Computed values

Task: estimate the DFT-PBEsol result for Sr2EuBiO6 (space group R-3, No. 148).
Answer: Hubbard-I f-to-conduction-band excitation energy 6.3 eV

Q: What does DFT-PBEsol give for SmBiPo (space group P4/nmm, No. 129)?
A: The Hubbard-I f-to-conduction-band excitation energy is 5.9 eV.